Simulation summary

hybrid DFT (HSE06) predicts that K₃MnCl₇ (space group P4/mbm, No. 127) has a calculated energy gap of 2.08 eV.
hybrid DFT (HSE06) gives TlCu2Br2Cl (space group Cmcm) a calculated energy gap of 3.25 eV.
hybrid DFT (HSE06) gives Fe₂Co₄Zn₂C (space group I4/mmm, No. 139) a calculated energy gap of 0.00 eV.
r2SCAN+rVV10 predicts that Na₃TiV₂Te₆ (space group C2/m, No. 12) has a calculated energy gap of 0.00 eV.
hybrid DFT (HSE06) gives CsPdI₂Br₆ (space group C2, No. 5) a calculated energy gap of 1.28 eV.
hybrid DFT (HSE06) predicts that Tl₂NbOCl₅ (space group I4mm, No. 107) has a calculated energy gap of 2.99 eV.
r2SCAN+rVV10 gives HgSnSbP (space group Cc, No. 9) a calculated energy gap of 0.00 eV.
revPBE0 predicts that GaAl₆P₆As (space group R3m, No. 160) has a calculated energy gap of 2.77 eV.
r2SCAN+rVV10 gives Ba3Si2As4 (space group C2/c) a calculated energy gap of 0.99 eV.
hybrid DFT (HSE06) gives Ca6Ni5O15 (space group P21) a calculated energy gap of 2.48 eV.
hybrid DFT (HSE06) predicts that Ba₄AsSe₃ (space group I4/mmm, No. 139) has a calculated energy gap of 0.00 eV.
DFT (r2SCAN) predicts that NbSe4 (space group P4/mcc) has a calculated energy gap of 0.00 eV.
hybrid DFT (HSE06) predicts that Sr₂CuMnO₃S (space group P4/nmm, No. 129) has a calculated energy gap of 0.28 eV.
Measurements on WTe2 (1T', 6-layer polytype) find a band gap of 0.06 eV (quantum spin Hall monolayer on bilayer graphene/6H-SiC, scanning tunneling spectroscopy). LDA (VWN) predicts that 2H-tungsten ditelluride (space group P6₃/mmc, No. 194) has a calculated energy gap of 0.86 eV.
hybrid DFT (HSE06) predicts that a (11-20) slab of HfTiNbN₃ (space group P3m1, No. 156) (film thickness 6.2 Å) has a calculated energy gap of 0.00 eV.
DFT-PBEsol gives ordered Zr₀.₅Ti₀.₅Mn₂ (space group P-3m1, No. 164) a calculated energy gap of 0.00 eV.